First-principles data

At the DFT (r2SCAN) level, Rh2PdSi [P4/mmm] shows a Rh-4d N(EF) per eV per Rh atom of 0.86, a Pd-4d N(EF) per eV per Pd atom of 0.83 and a Si-3p N(EF) per eV per Si atom of 0.11.
According to r2SCAN+rVV10, VCo7 [P-6m2] (remark: doubtful) has a cell volume per atom of 10.7 A^3/atom.
According to DFT (r2SCAN), YSnF7 [P2_1/c] (temp. 300 K) has a phonon thermal conductivity of 2.4 W/(m K), a κ_lat without phonon-isotope scattering of 2.4 W/(m K), a κph with boundary scattering for 100 nm grains of 1.9 W/(m K), a thermal diffusivity α (lattice only) of 0.99 mm²/s, a CV per unit volume of 2.39 MJ/(m³ K) and a Cv-weighted anharmonic phonon linewidth as % of frequency of 3.0.
At the DFT (r2SCAN) level, CsRbHfO3 [C2/c] shows a principal EFG component Vzz at the Cs site of -10.7 ×10²¹ V/m², an EFG asymmetry parameter η at the Cs site of 0.81, a size of the Cs NMR quadrupolar coupling CQ of 0.886 MHz, a Cs NQR frequency ν_NQR (highest line) of 0.177 MHz, a principal EFG component Vzz at the Rb site of 5.46 ×10²¹ V/m² and an EFG asymmetry parameter η at the Rb site of 0.85.
At the DFT (r2SCAN) level, Zr3InC [C2/m] shows a shortest interatomic contact of 2.222 Å.
At the r2SCAN linear response level, TaMnCo2Sb2 [I-42d] (transition: Curie) shows a TC^MFA (linear response) of 702 K, a Weiss constant θ from linear-response Jij of 702 K, a spin-wave bandwidth (linear response) of 146 meV and a spin wave stiffness coefficient calculated by the linear-response method of 349 meV Å².
According to DFT (r2SCAN), Ta3V2Mo [Cmmm] has a free-carrier plasma frequency of 2.87 eV, an rms electron group velocity at EF of 2.52 ×10⁵ m/s, a λ × ρ0 of 17.1 ×10⁻¹⁶ Ω m², a min. plasma freq. of 2.48 eV, a plasma frequency along the direction where it is highest of 3.19 eV and a ρ × λ (best axis) of 15.4 ×10⁻¹⁶ Ω m².
According to r2SCAN+rVV10, C12H16MoO6S4 [P-1] has a NN H–C separation of 1.08 Å, a NN O–S separation of 1.44 Å, a NN C–O separation of 1.45 Å, a S–S nearest-neighbor distance of 2.04 Å and a NN Mo–C separation of 2.26 Å.
According to DFT (r2SCAN), Mg2Ga [P-62m] has an interband ε2 at 3 eV of 12 and an interband ε2 at 5 eV of 2.0.
At the MACE-MPA-0 (machine-learned potential) level, WPtCd [P4/nmm] (-3% isotropic strain within the (001) plane) shows a lowest ω_opt(Γ) (< 0 if imaginary) of 30.64 cm-1.
According to DFT (r2SCAN), Mg3AuBi [P21/m] has a resistivity × MFP, worst axis of 28.0 ×10⁻¹⁶ Ω m².
According to DFT (r2SCAN), HfTa3C4 [P-3m1] has a magnetic moment of 0.00 μ_B/atom.
According to r2SCAN+rVV10, C14H13NO3S [P-1] has a Pugh ratio (K/G) of 2.52, a longitudinal acoustic velocity of 3.51 km/s, a transverse sound velocity of 1.79 km/s, a Debye sound velocity vD of 2.01 km/s, a Debye temperature θD of 282 K and a minimum lattice thermal conductivity κ_min of 0.88 W/(m K).
According to rVV10, Sr-site Lu in melilite-type distrontium magnesium disilicate (substituted fraction x = 1/8) (remark: doubtful: it includes the strain energy of another functional's geometry) has a substitution energy of 1.90 eV.
According to r2SCAN+rVV10, PbVO3Cl [Pnma] has a cell volume per atom of 15.6 A^3/atom.
According to DFT (r2SCAN), K3FeNp2O9 [P-3m1] has an energy above the convex hull of 31 meV per atom, an E_coh of 5.35 eV per atom, a mass per unit volume of 6.30 g/cm³ and a formation energy per atom including spin-orbit coupling of -2.617 eV per atom.